Simulation summary

Compound	Space group	Method	Result
Cu2PdSi	Amm2	PBEsol	cell volume V 100.7 Å³; number of atoms in the cell 8
Sn6C5Ge	P3m1	PBE+D3	unit cell volume 219.7 Å³; number of atoms in the cell 12
Sc3AsSe2I2	Immm	HSE06+D3	unit cell volume (16 atoms) 417.9 Å³; volume per atom 26.12 Å³
Ag3InGa2Te6	C2	PBEsol	cell volume V 741.8 Å³; number of formula units Z 2
rock salt AgF	Fm-3m	PW91	conventional cell volume (Z = 4) 125.2 Å³; volume per atom 15.65 Å³
PdBi2	C2/m	MS-B86bl	cell volume (Z = 2) 147.4 Å³
Ir5WV2	Pbam	r2SCAN	volume of the conventional unit cell (16 atoms) 225.3 Å³
Hf2GeSn	R3m	PET-OMat-S (machine-learned potential)	volume of the conventional unit cell (hexagonal axes) 266.1 Å³; number of formula units Z 3
YHoN2	R-3m	r2SCAN	cell volume (hexagonal axes) 173.6 Å³; number of atoms in the cell 12
SnAlBa	P-6m2	HSE06	unit cell volume (3 atoms) 96.93 Å³
In2SeS	Pmn2_1	PBEsol	volume of the conventional unit cell (8 atoms) 195.0 Å³; volume per atom 24.37 Å³
MgZn5S4Te2	Cm	PBEsol	volume of the conventional unit cell (Z = 2) 540.1 Å³; volume per atom 22.50 Å³
In5ZnMg4	P4/mmm	PBEsol	unit cell volume 218.7 Å³; number of atoms in the cell 10
Al3In2Sb5	R3m	PET-OMat-S (machine-learned potential)	volume of the conventional unit cell (hexagonal axes) 979.4 Å³; number of atoms in the cell 30; volume per atom 32.65 Å³
Al5P3As2	R3m	PET-MAD-S 1.6 (machine-learned potential)	volume of the unit cell (hexagonal axes, 30 atoms) 643.6 Å³; volume per atom 21.45 Å³
Sn2O3	R-3	r2SCAN	volume of the unit cell (hexagonal axes) 532.2 Å³; number of formula units Z 6; volume per atom 17.74 Å³